{"formula": "orthorhombic potassium tritelluride", "sg": "Immm", "xc": "r²SCAN+rVV10", "calculated Kane energy parameter of the lowest vertical band-to-band transition [eV]": 0.00}
{"formula": "hexagonal lithium disulfide", "sg": "P63/mmc", "xc": "r²SCAN+rVV10", "calculated Kane energy parameter of the lowest vertical band-to-band transition [eV]": 0.40}
{"formula": "LiBe2AlC2", "sg": "R3m", "xc": "r2SCAN meta-GGA", "calculated Kane energy parameter of the lowest vertical band-to-band transition [eV]": 0.01}
{"formula": "rhombohedral silicon carbide", "sg": "R-3m", "xc": "r²SCAN+rVV10", "calculated Kane energy parameter of the lowest vertical band-to-band transition [eV]": 4.69}
{"formula": "tetragonal SrPtH4", "sg": "P4/mmm", "xc": "r2SCAN meta-GGA", "calculated Kane energy parameter of the lowest vertical band-to-band transition [eV]": 2.58, "calculated absorption onset relative to the band gap [eV]": 0.26}
{"formula": "orthorhombic mercury(II) tellurite", "sg": "Pnma", "xc": "r2SCAN meta-GGA", "calculated Kane energy parameter of the lowest vertical band-to-band transition [eV]": 0.07}
{"formula": "hexagonal potassium antimonide", "xc": "r²SCAN+rVV10", "calculated Kane energy parameter of the lowest vertical band-to-band transition [eV]": 1.68, "calculated absorption onset relative to the band gap [eV]": 0.11}
{"formula": "Rb2CuAlSb2", "sg": "Pmmn", "xc": "r²SCAN+rVV10", "calculated Kane energy parameter of the lowest vertical band-to-band transition [eV]": 1.60}
{"formula": "monoclinic WTeO5", "sg": "P21", "case": "gap: HSE06, wavelength: 589, thickness: 500", "xc": "r²SCAN+rVV10", "calculated Kane energy parameter of the lowest vertical band-to-band transition [eV]": 0.09}
{"formula": "trigonal TeSe", "sg": "P3221", "case": "gap: HSE06, wavelength: 589, thickness: 500", "xc": "r²SCAN+D4", "calculated Kane energy parameter of the lowest vertical band-to-band transition [eV]": 3.31}
{"formula": "monoclinic Sn2OF2", "sg": "C2/m", "xc": "r²SCAN+rVV10", "calculated Kane energy parameter of the lowest vertical band-to-band transition [eV]": 2.72}
{"formula": "Cs2VOF5", "sg": "I4mm", "case": "gap: HSE06, wavelength: 589, thickness: 500", "xc": "DFT (PBEsol)", "calculated Kane energy parameter of the lowest vertical band-to-band transition [eV]": 0.00}
{"formula": "tetragonal LaSbO3", "sg": "I4mm", "xc": "r2SCAN meta-GGA", "calculated Kane energy parameter of the lowest vertical band-to-band transition [eV]": 2.09}